First-principles data

Formula	Space group	System	Method	Remark	Result	experimental value
non-crystalline Ge38Sb9Te53	-	-	r²SCAN with HSE06's shift	a learned potential made the glass	refractive index at 1550 nm 4.865	-
Zr3Ga5	Cmcm	-	r2SCAN	-	computed band gap 0.0 eV	-
GeTe (11-20) (R3m) grown on La2Hf2O7 (110) (Fd-3m)	-	-	r²SCAN+rVV10	-	work of separation 0.513 J/m²; shortest distance across 1.84 Å; interface dipole 1.12 eV	-
LiCm5S8	I-4	-	HSE06	-	computed least direct gap 2.44 eV; computed band gap with spin-orbit coupling 2.32 eV	-
TcF6	Pnma	-	r²SCAN+rVV10	-	mean Bader basin volume (Tc) 8.3 Å³; mean Bader basin volume (F) 13.9 Å³	-
Ba5LaO6	C2/m	-	r2SCAN	-	electrons per atom (filled shells, Ba 5p) 5.8; band centre from the Fermi level (filled shells, Ba 5p) -14.02 eV; electrons per atom (filled shells, La 5d) 1.4; band centre from the Fermi level (filled shells, La 5d) -4.27 eV; electrons per atom (filled shells, La 4f) 0.2; band centre from the Fermi level (filled shells, La 4f) -3.86 eV	-
non-crystalline Ta0.8Al0.12Nb0.08O2.38	-	-	r²SCAN+rVV10	a learned potential made the glass	harmonic heat capacity (500 K) 0.380 J/(g K); harmonic heat capacity (600 K) 0.395 J/(g K)	-
chrome carbide (Cr3C2)	Pnma	-	PBEsol	-	formation energy -0.2 eV/atom	formation enthalpy = -87.8 kJ/mol (orthorhombic, 298 K)
Sn7Se5Te2	R-3m	+6.75% shear strain between [11-20] and [0001]	PBEsol	-	energy relative to the unstrained cell 19.69 meV/atom; shear stress 3.378 GPa	-
YPt3P	I4mm	-	HSE06	-	computed band gap 0.0 eV	-
Ti2NbAl	Cmcm	-	PBEsol+DMFT at 600 K with a fixed double counting, paramagnetic	-	paramagnet's gap by DMFT 0.0 eV; mass enhancement by DMFT 1.15; electronic heat capacity coefficient γ by DMFT, per formula unit 8.1 mJ/(mol K²); largest instantaneous local moment along one axis by DMFT 1.75 μB; paramagnet's largest lasting local moment along one axis by DMFT 0.12 μB	-
Cs3ZnH5	I4/mcm	H vacancy defect, Wyckoff position 4c at (0, 0, 0), chemical potentials set by the host's decomposition phases	r²SCAN with HSE06 band edges	further charges may be stable	formation energy with Fermi level in mid gap -0.01 eV	-
Ca3WO6	P21/c	O vacancy, site 4e at 0.17 0.18 0.45	r²SCAN with HSE06 band edges	further charges may be stable	zero phonon line (hole capture at charge +1) 3.78 eV; mean phonon energy (hole capture at charge +1) 47 meV	-
molybdenum borocarbide (Mo2BC)	Cmcm	-	PBEsol	-	bulk modulus 339 GPa	-
Y2BiO2	I4/mmm	Zr substituting for Bi, 1 in 5	r²SCAN+SOC	-	density of states within about 0.4 eV of the Fermi level 0.266 states/eV per atom	-
Mg5Cu2Ga5	C2/m	-	r2SCAN	-	plasma frequency 6.40 eV; rms Fermi velocity 9.59 ×10⁵ m/s; resistivity times mean free path 12.2 ×10⁻¹⁶ Ω m²; lowest plasma frequency 5.71 eV; highest plasma frequency 7.12 eV; resistivity times mean free path along best axis 10.3 ×10⁻¹⁶ Ω m²	-
Y6Bi2AsTe3	C2/m	-	r²SCAN+rVV10	-	shear modulus 38.6 GPa; Young's modulus 96.5 GPa; Poisson ratio 0.25; density 6.72 g/cm³; hydrostatic bulk modulus 64.5 GPa; universal anisotropy index 1.2	-
CsC4O3N2H4I	P-1	holes	r²SCAN with spin–orbit coupling	-	Seebeck coefficient at 300 K (doping 1e+18 per cm³) 692 μV/K; Seebeck coefficient at 300 K (doping 1e+19 per cm³) 494 μV/K; Seebeck coefficient at 300 K (doping 1e+20 per cm³) 294 μV/K; Seebeck coefficient at 300 K (doping 1e+21 per cm³) 84 μV/K	-
a-B16Fe72Hf12	-	-	r2SCAN	a learned potential made the glass	harmonic heat capacity (100 K) 0.193 J/(g K); harmonic heat capacity (150 K) 0.264 J/(g K); harmonic heat capacity (200 K) 0.305 J/(g K); harmonic heat capacity (250 K) 0.331 J/(g K); harmonic heat capacity (300 K) 0.347 J/(g K); harmonic heat capacity (400 K) 0.365 J/(g K)	-
Ru5Ir	P-62m	-	r2SCAN	-	reflectance (450 nm) 73 %; reflectance (550 nm) 71 %; reflectance (633 nm) 68 %; reflectance (650 nm) 67 %	-
Sr2MgBiSb	Cmc2_1	valence-band holes	HSE06 with spin–orbit coupling	-	Seebeck coefficient at 900 K (doping 1e+18 per cm³) 507 μV/K; Seebeck coefficient at 900 K (doping 1e+19 per cm³) 409 μV/K; Seebeck coefficient at 900 K (doping 1e+20 per cm³) 218 μV/K; Seebeck coefficient at 900 K (doping 1e+21 per cm³) 61 μV/K	-
Cs2Ba5Nb6O21	R-3m	-	r2SCAN	-	bulk modulus 80 GPa	-
K5Se3	I4/m	-	r²SCAN+rVV10	-	hole mass (in the ab plane) 7.1 m_e; hole mass (along c) 3.6 m_e	-
YZnGe	P-6m2	-	r2SCAN	-	plasma frequency 4.36 eV; rms Fermi velocity 6.13 ×10⁵ m/s; resistivity times mean free path 16.4 ×10⁻¹⁶ Ω m²; lowest plasma frequency 3.93 eV; highest plasma frequency 4.56 eV; resistivity times mean free path along best axis 15.6 ×10⁻¹⁶ Ω m²	-
ReSiB3As4	P3m1	-	r2SCAN	-	shear modulus 110 GPa; Young's modulus 262 GPa	-
Ba2Br5	Ibam	under biaxial strain of -1.5% in the (001) plane	vdW-DF-cx	doubtful	density of states within about 0.4 eV of the Fermi level 0.243 states/eV per atom	-
Cu2NpIrO8	Cmmm	neptunium-237 Mössbauer spectra	r2SCAN	-	isomer shift against NpAl2 (Np) -59 mm/s	-
FeCo5Zn2B2	P4/mbm	-	r2SCAN	-	states at the Fermi level per eV per atom of its element (Fe 3d) 0.17; states at the Fermi level per eV per atom of its element (Co 3d) 0.65; states at the Fermi level per eV per atom of its element (Zn 3d) 0.019; states at the Fermi level per eV per atom of its element (B 2p) 0.19	-
TlBa2PaO6	C2/m	-	r2SCAN	-	computed least direct gap 3.07 eV; computed band gap with spin-orbit coupling 2.71 eV	-
MgBeSi2As4	I-4	-	r2SCAN	-	formation energy -0.3 eV/atom	-
indium monosulfide (InS)	R-3m	valence-band holes	r²SCAN with spin–orbit coupling	-	highest power factor over relaxation time (300 K) 6.7 ×10¹⁰ W/(m K² s); highest power factor over relaxation time (600 K) 16 ×10¹⁰ W/(m K² s); highest power factor over relaxation time (900 K) 26 ×10¹⁰ W/(m K² s)	-
Au7Pt2	P-31m	-	EAM (force field)	-	elastic constant C44 23.03 GPa; Poisson's ratio (Hill average) 0.421; longitudinal speed of sound in a polycrystal 3.223 km/s; transverse speed of sound in a polycrystal 1.192 km/s; elastic Debye temperature 158.2 K	-